Computed values

Formula & Space group & System & Method & Remark & Result \\
\hline
CdSiAsP & Cc & free carriers (electrons) & HSE06+SOC & - & Seebeck coefficient at 600 K and a carrier concentration of 1e+18 cm⁻³ -469 uV/K; Seebeck coefficient at 600 K and a carrier concentration of 1e+19 cm⁻³ -277 uV/K; Seebeck coefficient at 600 K and a carrier concentration of 1e+20 cm⁻³ -140 uV/K; Seebeck coefficient at 600 K and a carrier concentration of 1e+21 cm⁻³ -80 uV/K \\
Cs2Al2O(PO4)2 & P-1 & holes & r2SCAN+SOC & The holes are so heavy that they may hop rather than move in bands, which the calculation assumes & Seebeck coefficient at 600 K and a carrier concentration of 1e+18 cm⁻³ 817 uV/K; Seebeck coefficient at 600 K and a carrier concentration of 1e+19 cm⁻³ 619 uV/K; Seebeck coefficient at 600 K and a carrier concentration of 1e+20 cm⁻³ 420 uV/K; Seebeck coefficient at 600 K and a carrier concentration of 1e+21 cm⁻³ 223 uV/K \\
KH₃PO₃F & P2₁/c & free carriers (electrons) & r2SCAN+SOC & - & Seebeck coefficient at 600 K and a carrier concentration of 1e+18 cm⁻³ -725 uV/K; Seebeck coefficient at 600 K and a carrier concentration of 1e+19 cm⁻³ -527 uV/K; Seebeck coefficient at 600 K and a carrier concentration of 1e+20 cm⁻³ -328 uV/K; Seebeck coefficient at 600 K and a carrier concentration of 1e+21 cm⁻³ -134 uV/K \\
YPd₂Sb & Fm-3m & holes & HSE06+SOC & - & Seebeck coefficient at 600 K and a carrier concentration of 1e+18 cm⁻³ -13 uV/K; Seebeck coefficient at 600 K and a carrier concentration of 1e+19 cm⁻³ -13 uV/K; Seebeck coefficient at 600 K and a carrier concentration of 1e+20 cm⁻³ -13 uV/K; Seebeck coefficient at 600 K and a carrier concentration of 1e+21 cm⁻³ -5 uV/K \\
La₂GaN₃ & C2/c & free carriers (electrons) & r2SCAN+SOC & - & Seebeck coefficient at 600 K and a carrier concentration of 1e+18 cm⁻³ -670 uV/K; Seebeck coefficient at 600 K and a carrier concentration of 1e+19 cm⁻³ -473 uV/K; Seebeck coefficient at 600 K and a carrier concentration of 1e+20 cm⁻³ -282 uV/K; Seebeck coefficient at 600 K and a carrier concentration of 1e+21 cm⁻³ -118 uV/K \\
Ba₅SrO₆ & C2/m & holes & r2SCAN+SOC & - & Seebeck coefficient at 600 K and a carrier concentration of 1e+18 cm⁻³ 777 uV/K; Seebeck coefficient at 600 K and a carrier concentration of 1e+19 cm⁻³ 579 uV/K; Seebeck coefficient at 600 K and a carrier concentration of 1e+20 cm⁻³ 382 uV/K; Seebeck coefficient at 600 K and a carrier concentration of 1e+21 cm⁻³ 194 uV/K \\
Cu₂Ga₂Te₃S & C2 & holes & r2SCAN+SOC & The undoped crystal's own electrons and holes change the coefficient by 10 μV/K or more up to 10¹⁸ per cm³ at 900 K, and the second set's often at heavier doping and lower temperature too. Those values hang on the gap, and on giving electrons and holes the same relaxation time. r2SCAN usually makes a gap too narrow. HSE06 gives these bands a gap of 1.36 eV & Seebeck coefficient at 600 K and a carrier concentration of 1e+18 cm⁻³ 564 uV/K; Seebeck coefficient at 600 K and a carrier concentration of 1e+19 cm⁻³ 370 uV/K; Seebeck coefficient at 600 K and a carrier concentration of 1e+20 cm⁻³ 197 uV/K; Seebeck coefficient at 600 K and a carrier concentration of 1e+21 cm⁻³ 89 uV/K \\
CsNa₂Be₆(BO₃)₅ & C2 & free carriers (electrons) & r2SCAN+SOC & - & Seebeck coefficient at 600 K and a carrier concentration of 1e+18 cm⁻³ -512 uV/K; Seebeck coefficient at 600 K and a carrier concentration of 1e+19 cm⁻³ -316 uV/K; Seebeck coefficient at 600 K and a carrier concentration of 1e+20 cm⁻³ -137 uV/K \\
LT-ZrMo₂O₈ & - & free carriers (electrons) & r2SCAN+SOC & - & Seebeck coefficient at 600 K and a carrier concentration of 1e+18 cm⁻³ -584 uV/K; Seebeck coefficient at 600 K and a carrier concentration of 1e+19 cm⁻³ -387 uV/K; Seebeck coefficient at 600 K and a carrier concentration of 1e+20 cm⁻³ -199 uV/K; Seebeck coefficient at 600 K and a carrier concentration of 1e+21 cm⁻³ -70 uV/K \\
ordered Hg₀.₂₅Cd₀.₇₅S & Pmn2₁ & free carriers (electrons) & HSE06+SOC & - & Seebeck coefficient at 600 K and a carrier concentration of 1e+18 cm⁻³ -346 uV/K; Seebeck coefficient at 600 K and a carrier concentration of 1e+19 cm⁻³ -164 uV/K; Seebeck coefficient at 600 K and a carrier concentration of 1e+20 cm⁻³ -51 uV/K \\
ZnTe & P6₄22 & free carriers (electrons) & r2SCAN+SOC & The undoped crystal's own electrons and holes change the coefficient by 10 μV/K or more up to 10¹⁸ per cm³ at 900 K, and the second set's often at heavier doping and lower temperature too. Those values hang on the gap, and on giving electrons and holes the same relaxation time. r2SCAN usually makes a gap too narrow. HSE06 gives these bands a gap of 1.28 eV & Seebeck coefficient at 600 K and a carrier concentration of 1e+18 cm⁻³ -488 uV/K; Seebeck coefficient at 600 K and a carrier concentration of 1e+19 cm⁻³ -294 uV/K; Seebeck coefficient at 600 K and a carrier concentration of 1e+20 cm⁻³ -126 uV/K \\
Sr2Ca3Sb4 & P21/c & electrons & r2SCAN+SOC & The undoped crystal's own electrons and holes change the coefficient by 10 μV/K or more up to 10¹⁸ per cm³ at 300 K, up to 10²⁰ at 600 K and up to 10²⁰ at 900 K, and the second set's often at heavier doping and lower temperature too. Those values hang on the gap, and on giving electrons and holes the same relaxation time. r2SCAN usually makes a gap too narrow. HSE06 gives these bands a gap of 0.52 eV & Seebeck coefficient at 600 K and a carrier concentration of 1e+18 cm⁻³ -97 uV/K; Seebeck coefficient at 600 K and a carrier concentration of 1e+19 cm⁻³ -170 uV/K; Seebeck coefficient at 600 K and a carrier concentration of 1e+20 cm⁻³ -308 uV/K; Seebeck coefficient at 600 K and a carrier concentration of 1e+21 cm⁻³ -130 uV/K \\
Mg₂SnO₄ & Pbam & holes & r2SCAN+SOC & - & Seebeck coefficient at 600 K and a carrier concentration of 1e+18 cm⁻³ 778 uV/K; Seebeck coefficient at 600 K and a carrier concentration of 1e+19 cm⁻³ 580 uV/K; Seebeck coefficient at 600 K and a carrier concentration of 1e+20 cm⁻³ 384 uV/K; Seebeck coefficient at 600 K and a carrier concentration of 1e+21 cm⁻³ 205 uV/K \\
BaMg2Si2 & I4/mmm & holes & r2SCAN+SOC & The undoped crystal's own electrons and holes change the coefficient by 10 μV/K or more up to 10²¹ per cm³ at 300 K, up to 10²¹ at 600 K and up to 10²¹ at 900 K, and the second set's often at heavier doping and lower temperature too. Those values, of which some even have their sign reversed, hang on the overlap, and on giving electrons and holes the same relaxation time. r2SCAN can close a real gap. HSE06 gives these bands no gap & Seebeck coefficient at 600 K and a carrier concentration of 1e+18 cm⁻³ -1 uV/K; Seebeck coefficient at 600 K and a carrier concentration of 1e+19 cm⁻³ -1 uV/K; Seebeck coefficient at 600 K and a carrier concentration of 1e+20 cm⁻³ 3 uV/K; Seebeck coefficient at 600 K and a carrier concentration of 1e+21 cm⁻³ 22 uV/K \\
Bi₂Te₂O₇ & C2/m & free carriers (electrons) & r2SCAN+SOC & - & Seebeck coefficient at 600 K and a carrier concentration of 1e+18 cm⁻³ -708 uV/K; Seebeck coefficient at 600 K and a carrier concentration of 1e+19 cm⁻³ -511 uV/K; Seebeck coefficient at 600 K and a carrier concentration of 1e+20 cm⁻³ -318 uV/K; Seebeck coefficient at 600 K and a carrier concentration of 1e+21 cm⁻³ -143 uV/K \\
TmCuGe & P6₃/mmc & holes & r2SCAN+SOC & The undoped crystal's own electrons and holes change the coefficient by 10 μV/K or more up to 10²¹ per cm³ at 300 K, up to 10²¹ at 600 K and up to 10²¹ at 900 K, and the second set's often at heavier doping and lower temperature too. Those values, of which some even have their sign reversed, hang on the overlap, and on giving electrons and holes the same relaxation time. r2SCAN can close a real gap. In the DFT code and without spin-orbit coupling, HSE06 gives these bands no gap & Seebeck coefficient at 600 K and a carrier concentration of 1e+18 cm⁻³ -24 uV/K; Seebeck coefficient at 600 K and a carrier concentration of 1e+19 cm⁻³ -24 uV/K; Seebeck coefficient at 600 K and a carrier concentration of 1e+20 cm⁻³ -23 uV/K; Seebeck coefficient at 600 K and a carrier concentration of 1e+21 cm⁻³ -16 uV/K \\
CdI2-type HfTe₂ & - & free carriers (electrons) & HSE06+SOC & - & Seebeck coefficient at 600 K and a carrier concentration of 1e+18 cm⁻³ -36 uV/K; Seebeck coefficient at 600 K and a carrier concentration of 1e+19 cm⁻³ -37 uV/K; Seebeck coefficient at 600 K and a carrier concentration of 1e+20 cm⁻³ -45 uV/K; Seebeck coefficient at 600 K and a carrier concentration of 1e+21 cm⁻³ -63 uV/K \\
Sr₂Mg₂P₃ & C2/m & holes & HSE06+SOC & - & Seebeck coefficient at 600 K and a carrier concentration of 1e+18 cm⁻³ 588 uV/K; Seebeck coefficient at 600 K and a carrier concentration of 1e+19 cm⁻³ 390 uV/K; Seebeck coefficient at 600 K and a carrier concentration of 1e+20 cm⁻³ 198 uV/K; Seebeck coefficient at 600 K and a carrier concentration of 1e+21 cm⁻³ 28 uV/K \\
ZnIn₄P₄S & R3m & holes & r2SCAN+SOC & The undoped crystal's own electrons and holes change the coefficient by 10 μV/K or more up to 10¹⁸ per cm³ at 900 K, and the second set's often at heavier doping and lower temperature too. Those values hang on the gap, and on giving electrons and holes the same relaxation time. r2SCAN usually makes a gap too narrow. HSE06 gives these bands a gap of 1.36 eV & Seebeck coefficient at 600 K and a carrier concentration of 1e+18 cm⁻³ 576 uV/K; Seebeck coefficient at 600 K and a carrier concentration of 1e+19 cm⁻³ 380 uV/K; Seebeck coefficient at 600 K and a carrier concentration of 1e+20 cm⁻³ 192 uV/K; Seebeck coefficient at 600 K and a carrier concentration of 1e+21 cm⁻³ 52 uV/K \\
AlAsO₄ & I-4 & holes & HSE06+SOC & The holes are so heavy that they may hop rather than move in bands, which the calculation assumes & Seebeck coefficient at 600 K and a carrier concentration of 1e+18 cm⁻³ 929 uV/K; Seebeck coefficient at 600 K and a carrier concentration of 1e+19 cm⁻³ 731 uV/K; Seebeck coefficient at 600 K and a carrier concentration of 1e+20 cm⁻³ 532 uV/K; Seebeck coefficient at 600 K and a carrier concentration of 1e+21 cm⁻³ 333 uV/K \\
Ba₃SrMo₄O₁₆ & P1 & holes & HSE06+SOC & The holes are so heavy that they may hop rather than move in bands, which the calculation assumes & Seebeck coefficient at 600 K and a carrier concentration of 1e+18 cm⁻³ 810 uV/K; Seebeck coefficient at 600 K and a carrier concentration of 1e+19 cm⁻³ 612 uV/K; Seebeck coefficient at 600 K and a carrier concentration of 1e+20 cm⁻³ 414 uV/K; Seebeck coefficient at 600 K and a carrier concentration of 1e+21 cm⁻³ 216 uV/K \\
tetragonal ZnP₂ & - & holes & r2SCAN+SOC & - & Seebeck coefficient at 600 K and a carrier concentration of 1e+18 cm⁻³ 672 uV/K; Seebeck coefficient at 600 K and a carrier concentration of 1e+19 cm⁻³ 474 uV/K; Seebeck coefficient at 600 K and a carrier concentration of 1e+20 cm⁻³ 280 uV/K; Seebeck coefficient at 600 K and a carrier concentration of 1e+21 cm⁻³ 108 uV/K \\
KPt₂S₃ & R-3m & holes & HSE06+SOC & - & Seebeck coefficient at 600 K and a carrier concentration of 1e+18 cm⁻³ 738 uV/K; Seebeck coefficient at 600 K and a carrier concentration of 1e+19 cm⁻³ 540 uV/K; Seebeck coefficient at 600 K and a carrier concentration of 1e+20 cm⁻³ 342 uV/K; Seebeck coefficient at 600 K and a carrier concentration of 1e+21 cm⁻³ 143 uV/K \\
Ba₂SrHf₂O₇ & I4/mmm & free carriers (electrons) & r2SCAN+SOC & - & Seebeck coefficient at 600 K and a carrier concentration of 1e+18 cm⁻³ -672 uV/K; Seebeck coefficient at 600 K and a carrier concentration of 1e+19 cm⁻³ -474 uV/K; Seebeck coefficient at 600 K and a carrier concentration of 1e+20 cm⁻³ -279 uV/K; Seebeck coefficient at 600 K and a carrier concentration of 1e+21 cm⁻³ -90 uV/K \\